| Formula | Space group | System | experimental value | Theory | Remark | Result |
|---|---|---|---|---|---|---|
| NaCl-type potassium iodide | - | - | C44 = 3.64 GPa (cubic, single crystal, 300 K) | r2SCAN+D4 | - | elastic constant C<sub>33</sub> 32.6 GPa; elastic constant C<sub>44</sub> 3.9 GPa; elastic constant C<sub>66</sub> 3.9 GPa |
| magnesium iron oxide (Mg<sub>2</sub>FeO<sub>4</sub>) | No. 227 | - | - | r2SCAN+U | - | density of states at the Fermi energy 0.57 per eV per atom |
| lanthanum titanium sulfide (La<sub>6</sub>Ti<sub>3</sub>S<sub>14</sub>) | No. 143 | - | - | r2SCAN | - | formation energy -2.2 eV atom⁻¹ |
| boron monoselenide | No. 166 | - | - | r2SCAN+rVV10 | - | rms vibrational amplitude of boron along a single axis at T = 0 K 0.055 Å; rms vibrational amplitude of selenium along a single axis at T = 0 K 0.037 Å |
| LiAsBr4 | C2/c | - | - | r2SCAN+rVV10 | - | hole eff. mass (b direction) 1.1 m₀; hole effective mass at 13 degrees from the crystallographic c direction 1.2 m₀; m<sub>h</sub>* (13° from a*) 2.8 m₀ |
| MgZn2N2 | P-3m1 | - | - | GW (G0W0@r2SCAN) | - | calculated minimum direct energy gap 1.55 eV; quasi-particle pole strength at the valence band top 0.75; quasiparticle weight at the conduction band minimum 0.79; calculated fundamental gap including spin–orbit effects 1.54 eV; calculated direct gap E<sub>g</sub>,dir with spin-orbit coupling included 1.54 eV |
| B<sub>5</sub>AlN<sub>4</sub>As<sub>2</sub> | No. 146 | - | - | r2SCAN0 | - | calculated direct gap E<sub>g</sub>,dir 3.860 eV; median energy of optical transitions 8.921 eV |
| RhCoCu2Al6 | P3m1, No. 156 | (11-20) face, 4.1 Å thick | - | PBEsol | - | work function Φ 4.6 eV |
| cesium bismuth copper bromide (Cs<sub>2</sub>BiCuBr<sub>6</sub>) | No. 225 | - | - | r2SCAN+rVV10 | - | average net Bader charge per Cs atom 0.86 e; average net Bader charge per Bi atom 1.43 e; average net Bader charge per Cu atom 0.66 e; average net Bader charge per Br atom -0.63 e |
| amorphous Si71Y29 oxynitride with 39% N | - | - | - | r2SCAN+rVV10 | a learned potential made the glass | mean Born charge of N -2.34 e; mean Born charge of O -2.03 e; mean Born charge of Si 3.19 e; mean Born charge of Y 3.70 e |
| ordered Sr<sub>0.5</sub>Ca<sub>0.5</sub>Bi | No. 123 | - | - | r2SCAN+rVV10 | - | electronic density of states N(E<sub>F</sub>) with SO coupling 0.33 per eV per atom |
| Ca5Au4 | P21/c | - | - | r2SCAN | - | 46 component of the elastic stiffness tensor in Voigt notation 0.1 GPa |
| platinum rhodium fluoride (PtRhF<sub>6</sub>) | No. 2 | T/K = 600 | - | r2SCAN | - | ω at 50% κ<sub>ph</sub> accumulation (100 nm grains) 71 cm⁻¹; ω at 90% κ<sub>ph</sub> accumulation (100 nm grains) 179 cm⁻¹ |
| intermetallic ScPt<sub>2</sub>In<sub>2</sub> | No. 164 | - | - | r2SCAN | - | r2SCAN electron-phonon resistivity at 300 K in the lowest-resistivity direction 6.22 μΩ·cm; ρ<sub>max</sub>/ρ<sub>min</sub> over crystal directions in r2SCAN 1.90; phonon-limited resistivity at 77 K from the Ziman formula (r2SCAN) 1.65 μΩ·cm; temperature coefficient of the phonon-limited resistivity at 300 K in r2SCAN 0.354 % per K; Drude momentum relaxation time at T = 300 K calculated with r²SCAN 22.7 fs; r2SCAN plasma frequency 4.88 eV |
| Cs<sub>2</sub>SiGeH<sub>6</sub> | No. 6 | keeping the Rb<sub>2</sub>SiGeH<sub>6</sub> lattice | - | HSE06+BSE | - | binding energy E<sub>b</sub> of the lowest-energy direct exciton 0.554 eV; energy of the first bright exciton 2.355 eV |
| Li<sub>2</sub>O(111)/InGaN<sub>2</sub>(010) [wurtzite (10-10)] interface | - | - | - | r2SCAN+rVV10 | - | work of separation per unit area 1.59 J/m2; shortest interatomic distance across the interface 1.95 Å; interfacial dipole -3.11 eV |
| Fe<sub>2</sub>BP<sub>3</sub>O<sub>12</sub> | No. 176 | T/K = 600 | - | r2SCAN+U | - | 50% thermal conductivity accumulation frequency 62 cm⁻¹; 90% thermal conductivity accumulation frequency 190 cm⁻¹ |
| LiBaCa3B3N6 | R-3m | - | - | HSE06 | - | atomic volume 14 Å^3/atom |
| intermetallic Sr<sub>2</sub>Rh<sub>3</sub>ZnSn<sub>4</sub> | No. 115 | - | - | r2SCAN | - | absorption cross section per unit volume of a small sphere in water from 400 to 700 nm 30 μm²/μm³; absorption cross section per unit volume of a small sphere in water from 700 to 1350 nm 6.3 μm²/μm³ |
| AgZnVO4 | I-4 | electrons | - | HSE06+SOC | - | Seebeck coefficient at 600 K and a carrier concentration of 1e+18 cm⁻³ -654 μV K⁻¹; Seebeck coefficient at 600 K and a carrier concentration of 1e+19 cm⁻³ -456 μV K⁻¹; Seebeck coefficient at 600 K and a carrier concentration of 1e+20 cm⁻³ -264 μV K⁻¹; Seebeck coefficient at 600 K and a carrier concentration of 1e+21 cm⁻³ -113 μV K⁻¹ |
| HfSe<sub>2</sub>(0001) grown on BP(111)B | - | - | - | r2SCAN+rVV10 with HSE06 band edges | - | band offset VBM(HfSe<sub>2</sub>) − VBM(BP) -0.25 eV; band offset CBM(HfSe<sub>2</sub>) − CBM(BP) -1.20 eV |
| CrKGeS<sub>3</sub> | No. 11 | - | - | r2SCAN | - | magnetic moment at the Cr site 2.78 μ_B |
| intermetallic ZrRu<sub>3</sub>Al<sub>2</sub> | No. 123 | - | - | r2SCAN | - | bare conduction-electron plasma energy E<sub>p</sub> 5.82 eV; minimum unscreened ħω_p over polarizations 5.64 eV; lowest plasmon excitation energy 21.41 eV; total solar absorptance of an opaque surface 45 %; T<sub>lum</sub> (film thickness 10 nm) 32 %; hyperbolic window width 0.00 eV |
| titanium tetrafluoride | No. 2 | - | - | r2SCAN+rVV10 | - | 44 component of the elastic stiffness tensor in Voigt notation 9.3 GPa; 55 component of the elastic stiffness tensor in Voigt notation 21.0 GPa; 66 component of the elastic stiffness tensor in Voigt notation 6.5 GPa; 14 component of the elastic stiffness tensor in Voigt notation -4.9 GPa; 15 component of the elastic stiffness tensor in Voigt notation -0.7 GPa; 16 component of the elastic stiffness tensor in Voigt notation 0.1 GPa |